First-principles data

Fm-3m Pt(110) on a Pnma LaAsTe(001) substrate by r2SCAN+rVV10 (remark: this method failed a lab check: work of separation) -> work of separation W_sep 2.56 J/m²
P6_3/mmc MoSe2(0001) on a R-3m CdCN2(01-12) substrate by r2SCAN+rVV10 -> work of separation W_sep 0.37 J/m², minimum interfacial distance 3.09 angstrom, interface dipole barrier -0.20 eV
P4/mmm FePt(001) on a Fm-3m Cu(100) substrate by r2SCAN+rVV10 -> work of separation W_sep 3.72 J/m², minimum interfacial distance 2.39 angstrom, contact potential difference (CPD) -0.22 eV
F-43m TiPtSn(110) on a C2/m Ga4GeO8(001) substrate by r2SCAN+rVV10 -> work of separation W_sep 2.51 J/m², minimum interfacial distance 1.76 angstrom, interface dipole barrier -0.97 eV
P-62m Pt2Ge(10-11) on a Fm-3m TiN(100) substrate by r2SCAN+rVV10 -> work of separation W_sep 1.85 J/m², minimum interfacial distance 2.05 angstrom, contact potential difference (CPD) 2.27 eV
Fm-3m Mg2Ge(110) on a P2_12_12_1 Ag2SiO3(011) substrate by r2SCAN+rVV10 -> work of separation W_sep 2.69 J/m², minimum interfacial distance 1.97 angstrom, interface dipole barrier 0.481 eV
P-3m1 La2O3(0001) on a R-3m KLaTe2(10-14) substrate by r2SCAN+rVV10 -> work of separation W_sep 0.87 J/m², minimum interfacial distance 2.15 angstrom, interface dipole barrier -0.65 eV
Pca2_1 HfO2(100) on a Fm-3m BaTe(100) substrate by r2SCAN+rVV10 -> work of separation W_sep 0.853 J/m², minimum interfacial distance 2.81 angstrom, interface dipole barrier 1.04 eV
R-3m CsICl2(01-12) on a P4/nmm SnO(001) substrate by r2SCAN+rVV10 -> work of separation W_sep 0.17 J/m², minimum interfacial distance 3.22 angstrom, interface dipole barrier -0.05 eV
Fm-3m CoSi2(110) on a F-43m YNiSb(110) substrate by r2SCAN+rVV10 (remark: this method failed a lab check: work of separation) -> work of separation W_sep 2.45 J/m²
Rh(111) deposited on wolframite-type InTaO4(010) by r2SCAN+rVV10 (remark: this method failed a lab check: a work of adhesion's change between two substrates) -> work of separation W_sep 1.50 J/m², work of adhesion Wad (at most 2γ_metal) 1.50 J/m², contact angle θ 116 deg
I-42d CuGaS2(110) on a P4_2/nmc ZrO2(100) substrate by r2SCAN+rVV10 -> work of separation W_sep 1.26 J/m², minimum interfacial distance 1.89 angstrom, interface dipole barrier 2.31 eV
Fm-3m TmN(100) on an I-42m Ag2BaGeS4(001) substrate by r2SCAN+rVV10 -> work of separation W_sep 0.77 J/m², minimum interfacial distance 2.26 angstrom, interface dipole barrier -0.73 eV
F-43m CdS(110) on a F-43m InAs(110) substrate by r2SCAN+rVV10 -> work of separation W_sep 1.20 J/m², minimum interfacial distance 2.56 angstrom, interface dipole barrier 0.251 eV
R-3m Al4C3(0001) on P63/mmc InGaO3(0001) by r2SCAN+rVV10 -> work of separation W_sep 1.25 J/m², minimum interfacial distance 1.88 angstrom, interface dipole barrier 0.563 eV
Fd-3m ScNi2(111) on P63/mmc Hf2S(0001) by r2SCAN+rVV10 -> work of separation W_sep 4.61 J/m², minimum interfacial distance 2.42 angstrom, contact potential difference (CPD) 0.22 eV
Pm-3m MgPd(111) on a Fm-3m K2Te(111) substrate by r2SCAN+rVV10 (remark: this method failed a lab check: work of separation) -> work of separation W_sep 0.58 J/m²
Pmn2_1 WTe2(001) on a F-43m BeS(110) substrate by r2SCAN+rVV10 (remark: this method failed a lab check: work of separation) -> work of separation W_sep 0.235 J/m²
R-3m As(0001) on a Cmcm BaCu4S3(010) substrate by r2SCAN+rVV10 (remark: this method failed a lab check: work of separation) -> work of separation W_sep 0.517 J/m²
Pd(111) on Ta-ended TaN(0001) (ε-TaN structure) by r2SCAN+rVV10 (remark: this method failed its lab check) -> work of separation W_sep 5.74 J/m², work of adhesion Wad (at most 2γ_metal) 3.78 J/m², contact angle θ 0 deg
Amm2 BaTiO3(100) on a P6_3/mmc WSe2(0001) substrate by r2SCAN+rVV10 -> work of separation W_sep 0.51 J/m², minimum interfacial distance 2.97 angstrom
Pm-3m HoMg(111) on P-3m1 MgAl2C2(0001) by r2SCAN+rVV10 (remark: this method failed a lab check: work of separation) -> work of separation W_sep 1.76 J/m²
R-3m Sb(0001) on Fd-3m LaPt2(111) by r2SCAN+rVV10 -> work of separation W_sep 1.62 J/m², minimum interfacial distance 2.63 angstrom, contact potential difference (CPD) 1.66 eV
Im-3m Ta(110) on an I4/mcm Ta2Ni(110) substrate by r2SCAN+rVV10 -> work of separation W_sep 5.17 J/m², minimum interfacial distance 2.64 angstrom, contact potential difference (CPD) 1.01 eV
Fm-3m VH2(111) on a C2/m Zn2V2O7(021) substrate by r2SCAN+rVV10 (remark: this method failed a lab check: work of separation) -> work of separation W_sep 1.02 J/m²
P6_3/mcm Ti5Si3(0001) on a R-3m Bi2Te3(0001) substrate by r2SCAN+rVV10 (remark: this method failed a lab check: work of separation) -> work of separation W_sep 2.12 J/m²
Re(0001) deposited on orthorhombic perovskite-type SrHfO3(001) by r2SCAN+rVV10 (remark: this method failed a lab check: a work of adhesion's change between two substrates) -> work of separation W_sep 1.67 J/m², work of adhesion Wad (at most 2γ_metal) 1.67 J/m², contact angle θ 119 deg
F-43m SiC(100) on a Fm-3m SrS(100) substrate by r2SCAN+rVV10 -> work of separation W_sep 2.26 J/m², minimum interfacial distance 1.85 angstrom, interface dipole barrier 4.07 eV
Pnma IrSi(011) on a P4_2/mnm ZnF2(101) substrate by r2SCAN+rVV10 (remark: this method failed a lab check: work of separation) -> work of separation W_sep 1.25 J/m²
Au(111) deposited on BaO-terminated cubic perovskite-type BaZrO3(001) by r2SCAN+rVV10 (remark: this method failed a lab check: a work of adhesion's change between two substrates) -> work of separation W_sep 0.690 J/m², work of adhesion Wad (at most 2γ_metal) 0.687 J/m², contact angle θ 116 deg
Na(110) deposited on Zr-terminated 211 MAX-type Zr2SnC(0001) by r2SCAN+rVV10 -> work of separation W_sep 1.37 J/m², work of adhesion Wad (at most 2γ_metal) 0.53 J/m², contact angle θ 0 deg, equilibrium interfacial distance d0 3.02 angstrom
F-43m CuCl(110) on a Pn-3m SiC2N4(110) substrate by r2SCAN+rVV10 -> work of separation W_sep 0.24 J/m², minimum interfacial distance 1.91 angstrom, interface dipole barrier 0.16 eV